{"formula": "Lu-Pd-Al compound LuPdAl", "sg": "P-62m, No. 189", "xc": "r2SCAN meta-GGA", "interband ε2 (3 eV)": 12, "interband ε2 (5 eV)": 6.6}
{"formula": "strontium zinc indium nitride Sr2ZnInN", "sg": "P21/m, No. 11", "xc": "r2SCAN+rVV10", "interband ε2 (3 eV)": 5.4, "interband ε2 (5 eV)": 5.3}
{"formula": "Sc-Zn-Ga compound Sc6Zn5Ga", "sg": "Cmmm, No. 65", "xc": "r2SCAN meta-GGA", "interband ε2 (0.5 eV)": 6.7, "interband ε2 (0.75 eV)": 3.0, "interband ε2 (1 eV)": 5.7, "interband ε2 (1.25 eV)": 16, "interband ε2 (1.5 eV)": 26, "interband ε2 (2 eV)": 19}
{"formula": "In-Bi compound In2Bi", "sg": "Cmcm, No. 63", "xc": "r2SCAN+rVV10", "interband ε2 (0.5 eV)": 83, "interband ε2 (0.75 eV)": 71, "interband ε2 (1 eV)": 69, "interband ε2 (1.25 eV)": 48, "interband ε2 (1.5 eV)": 33, "interband ε2 (2 eV)": 28}
{"formula": "PdAgZn2", "sg": "P2/m", "xc": "r2SCAN meta-GGA", "interband ε2 (3 eV)": 6.4, "interband ε2 (5 eV)": 5.1}
{"formula": "ScHfPTe", "sg": "R3m, No. 160", "xc": "r2SCAN meta-GGA", "interband ε2 (3 eV)": 12, "interband ε2 (5 eV)": 8.8}
{"formula": "Cu-Au-Bi compound Cu4AuBi", "sg": "F-43m, No. 216", "xc": "r2SCAN meta-GGA", "interband ε2 (3 eV)": 13, "interband ε2 (5 eV)": 6.1}
{"formula": "Ca-Rh-Pd-Ga compound CaRhPd2Ga4", "sg": "R-3m, No. 166", "xc": "r2SCAN meta-GGA", "interband ε2 (3 eV)": 9.1, "interband ε2 (5 eV)": 7.0}
{"formula": "La-Mg-Ni-Sn compound La2MgNi4Sn3", "sg": "P-4m2, No. 115", "xc": "r2SCAN meta-GGA", "interband ε2 (3 eV)": 8.6, "interband ε2 (5 eV)": 7.7}
{"formula": "Cu-Au-Ga compound CuAu5Ga4", "sg": "C2/m, No. 12", "xc": "r2SCAN meta-GGA", "interband ε2 (3 eV)": 9.1, "interband ε2 (5 eV)": 4.8}
{"formula": "Sr-Mg-In compound SrMg2In", "sg": "Cmcm, No. 63", "xc": "r2SCAN meta-GGA", "interband ε2 (0.5 eV)": 56, "interband ε2 (0.75 eV)": 50, "interband ε2 (1 eV)": 29, "interband ε2 (1.25 eV)": 21, "interband ε2 (1.5 eV)": 20, "interband ε2 (2 eV)": 16}
{"formula": "rock-salt zirconium monoarsenide", "xc": "r2SCAN meta-GGA", "interband ε2 (3 eV)": 11, "interband ε2 (5 eV)": 12}
{"formula": "La2Pd4Ge3P", "sg": "P-4m2", "xc": "r2SCAN meta-GGA", "interband ε2 (0.5 eV)": 66, "interband ε2 (0.75 eV)": 39, "interband ε2 (1 eV)": 27, "interband ε2 (1.25 eV)": 19, "interband ε2 (1.5 eV)": 17, "interband ε2 (2 eV)": 14}
{"formula": "BaCa5Au6", "sg": "P2/m", "xc": "r2SCAN meta-GGA", "interband ε2 (3 eV)": 9.3, "interband ε2 (5 eV)": 5.4}
{"formula": "Mg-Ni compound Mg6Ni5", "sg": "Immm, No. 71", "xc": "r2SCAN meta-GGA", "interband ε2 (0.5 eV)": 102, "interband ε2 (0.75 eV)": 51, "interband ε2 (1 eV)": 35, "interband ε2 (1.25 eV)": 26, "interband ε2 (1.5 eV)": 18, "interband ε2 (2 eV)": 9.9}
{"formula": "Sr-Pt-In compound SrPtIn2", "sg": "Cmcm, No. 63", "xc": "r2SCAN meta-GGA", "interband ε2 (0.5 eV)": 56, "interband ε2 (0.75 eV)": 31, "interband ε2 (1 eV)": 28, "interband ε2 (1.25 eV)": 19, "interband ε2 (1.5 eV)": 22, "interband ε2 (2 eV)": 14}
{"formula": "Ca-Au-Ga compound Ca3Au4Ga4", "sg": "Immm, No. 71", "xc": "r2SCAN meta-GGA", "interband ε2 (0.5 eV)": 87, "interband ε2 (0.75 eV)": 50, "interband ε2 (1 eV)": 37, "interband ε2 (1.25 eV)": 28, "interband ε2 (1.5 eV)": 20, "interband ε2 (2 eV)": 13}
{"formula": "Y3MgRh2", "sg": "Ibam", "xc": "r2SCAN meta-GGA", "interband ε2 (0.5 eV)": 38, "interband ε2 (0.75 eV)": 32, "interband ε2 (1 eV)": 34, "interband ε2 (1.25 eV)": 33, "interband ε2 (1.5 eV)": 28, "interband ε2 (2 eV)": 16}
{"formula": "gadolinium cobalt boride GdCo4B", "sg": "P6/mmm, No. 191", "xc": "r2SCAN meta-GGA", "interband ε2 (3 eV)": 15, "interband ε2 (5 eV)": 7.5}
{"formula": "calcium platinum silicide Ca3Pt7Si2", "sg": "R-3m, No. 166", "xc": "r2SCAN meta-GGA", "interband ε2 (0.5 eV)": 61, "interband ε2 (0.75 eV)": 50, "interband ε2 (1 eV)": 46, "interband ε2 (1.25 eV)": 33, "interband ε2 (1.5 eV)": 23, "interband ε2 (2 eV)": 13}
{"formula": "nickel iridium selenide NiIr2Se4", "sg": "Fd-3m, No. 227", "xc": "r2SCAN meta-GGA", "interband ε2 (3 eV)": 11, "interband ε2 (5 eV)": 7.0}
{"formula": "magnesium rhodium palladium boride MgRhPd2B", "sg": "P4/mmm, No. 123", "xc": "r2SCAN meta-GGA", "interband ε2 (3 eV)": 8.7, "interband ε2 (5 eV)": 4.2}
{"formula": "Ta-V-Al compound TaV2Al4", "sg": "I4/mmm, No. 139", "xc": "r2SCAN meta-GGA", "interband ε2 (3 eV)": 16, "interband ε2 (5 eV)": 15}
{"formula": "Nb2Rh3Ir3", "sg": "Pmmm", "xc": "r2SCAN meta-GGA", "interband ε2 (0.5 eV)": 20, "interband ε2 (0.75 eV)": 24, "interband ε2 (1 eV)": 38, "interband ε2 (1.25 eV)": 42, "interband ε2 (1.5 eV)": 32, "interband ε2 (2 eV)": 49}
{"formula": "Mg-In-Ga compound Mg7InGa5", "sg": "Imm2, No. 44", "xc": "r2SCAN meta-GGA", "interband ε2 (3 eV)": 7.1, "interband ε2 (5 eV)": 1.6}
{"formula": "HfTaMo", "sg": "I4mm", "xc": "r2SCAN meta-GGA", "interband ε2 (0.5 eV)": 99, "interband ε2 (0.75 eV)": 56, "interband ε2 (1 eV)": 30, "interband ε2 (1.25 eV)": 17, "interband ε2 (1.5 eV)": 14, "interband ε2 (2 eV)": 25}
{"formula": "calcium zirconium nitride CaZr2N3", "sg": "Immm, No. 71", "xc": "r2SCAN meta-GGA", "interband ε2 (3 eV)": 4.4, "interband ε2 (5 eV)": 6.3}
{"formula": "Y-Au-Ga compound Y2Au3Ga2", "sg": "C2/m, No. 12", "xc": "r2SCAN meta-GGA", "interband ε2 (0.5 eV)": 47, "interband ε2 (0.75 eV)": 40, "interband ε2 (1 eV)": 32, "interband ε2 (1.25 eV)": 29, "interband ε2 (1.5 eV)": 26, "interband ε2 (2 eV)": 21}
{"formula": "barium gold germanide BaAu4Ge3", "sg": "P4/mmm, No. 123", "xc": "r2SCAN meta-GGA", "interband ε2 (0.5 eV)": 47, "interband ε2 (0.75 eV)": 29, "interband ε2 (1 eV)": 25, "interband ε2 (1.25 eV)": 24, "interband ε2 (1.5 eV)": 19, "interband ε2 (2 eV)": 18}
{"formula": "calcium platinum germanide Ca2Pt3Ge4", "sg": "Cmce, No. 64", "xc": "r2SCAN meta-GGA", "interband ε2 (0.5 eV)": 89, "interband ε2 (0.75 eV)": 59, "interband ε2 (1 eV)": 38, "interband ε2 (1.25 eV)": 30, "interband ε2 (1.5 eV)": 23, "interband ε2 (2 eV)": 18}
{"formula": "luberoite (Pt5Se4)", "xc": "r2SCAN meta-GGA", "interband ε2 (3 eV)": 11, "interband ε2 (5 eV)": 9.1}
{"formula": "Ru5Al4Sn", "sg": "P4/mmm", "xc": "r2SCAN meta-GGA", "interband ε2 (0.5 eV)": 26, "interband ε2 (0.75 eV)": 4.9, "interband ε2 (1 eV)": 2.6, "interband ε2 (1.25 eV)": 2.0, "interband ε2 (1.5 eV)": 2.1, "interband ε2 (2 eV)": 5.4}